formula; space group; method; result
orthorhombic ScTi2N; Cmmm; HSE06; conventional cell volume (Z = 2) 120.3 Å³
rhombohedral GeSn9; R3m; GFN1-xTB (tight binding); "conventional cell volume (hexagonal axes) 993.7 Å³; number of atoms in the cell 30"
monoclinic Ba2CaAg2S4; C2/m; HSE06; conventional cell volume (18 atoms) 444.3 Å³
tetragonal BaCaO20; I4/mmm; r²SCAN+D3(BJ); "conventional cell volume 667.6 Å³; number of formula units Z 2"
tetragonal NaAlTe2; I4/mcm; r²SCANh; "conventional cell volume 469.0 Å³; number of formula units Z 4; volume per atom 29.31 Å³"
trigonal Ti4Al2C3; P-3m1; r²SCAN; conventional cell volume (9 atoms) 114.4 Å³
tetragonal YPt2Cu2; I4/mmm; r²SCAN; "conventional cell volume 172.0 Å³; number of atoms in the cell 10"
orthorhombic CePtN; Cmcm; r²SCAN; conventional cell volume (12 atoms) 211.0 Å³
cubic Nb3Zn; Pm-3n; HSE06; "conventional cell volume (Z = 2) 135.5 Å³; volume per atom 16.94 Å³"
rutile iridium dioxide; -; LDA; "conventional cell volume 61.58 Å³; number of formula units Z 2"
monoclinic PbCd3SnTe5; Cm; PET-OMat-S (machine-learned potential); "conventional cell volume 619.9 Å³; number of formula units Z 2"
monoclinic CaAlNbO5; C2/c; r²SCAN; conventional cell volume (32 atoms) 402.6 Å³